NaNbWO6 (space group R3, rhombohedral), without spin polarization; r2SCAN; formation energy per atom: -2.55 eV/atom
Pd3InH (space group Pm-3m); r2SCAN; r2SCAN resistivity of a square wire of width 8 nm at 300 K: 61.9 μΩ·cm